Simulation summary

According to PBE, BeLiRbCl4 (I-4) has a unit cell volume of 390.2 Å³, a number of formula units Z of 2 and a volume per atom of 27.87 Å³.
At the r²SCAN+rVV10 level, FeAl3O6 (P-6m2) shows a unit cell volume of 94.50 Å³ and a number of formula units Z of 1.